Within r2SCAN meta-GGA, tetragonal NiFeSi4 (P4/mmm, #123) is found to have a rigidity modulus of 104 GPa and an elastic modulus (E) of 259 GPa.

hexagonal RhLa2As2 (P63/mmc, #194) was studied in EV93, where its DOS near E_F (about ±0.2 eV) equals 0.679 states/eV per atom.

Within HSE06 hybrid DFT, monoclinic V2NpK3Se6 (C2/m, #12) is found to have a calculated band gap of 0.13 eV.

rhombohedral SnAlSe (R-3m, #166) was studied in r2SCAN with spin–orbit coupling (remark: The undoped crystal's own electrons and holes change the coefficient by 10 μV/K or more up to 10²⁰ per cm³ at 300 K, up to 10²⁰ at 600 K and up to 10²¹ at 900 K, and the second set's often at heavier doping and lower temperature too. Those values, of which some even have their sign reversed, hang on the overlap, and on giving electrons and holes the same relaxation time. r2SCAN can close a real gap. HSE06 gives these bands no gap), where its undoped electrical conductivity over relaxation time at room temperature equals 58 ×10¹⁸ per Ω m s, its undoped electrical conductivity over relaxation time at 600 K equals 63 ×10¹⁸ per Ω m s and its undoped electrical conductivity over relaxation time at 900 K equals 67 ×10¹⁸ per Ω m s.

Within r2SCAN meta-GGA, Zr2V3Al (P63/mmc) is found to have a heat of formation of -0.15 eV atom⁻¹.

A neutral Np-on-Al antisite defect in cubic Al3Np (Pm-3m, #221) (32-atom cell, Al-rich) was studied in PET-OMat-S (machine-learned potential), where its formation enthalpy equals 0.77 eV.

Within phonons alone in r2SCAN, at 300 K, orthorhombic Ni3Y2Si5 (Ibam, #72) is found to have an electron mean free path λ at room temperature (r2SCAN) of 11.1 nm.

Electrons in monoclinic NaSH (P21/m, #11) was studied in r2SCAN with spin–orbit coupling, where its maximum power factor divided by relaxation time at room temperature equals 4.7 ×10¹⁰ W/(m K² s), its maximum power factor divided by relaxation time at 600 K equals 15 ×10¹⁰ W/(m K² s) and its maximum power factor divided by relaxation time at 900 K equals 29 ×10¹⁰ W/(m K² s).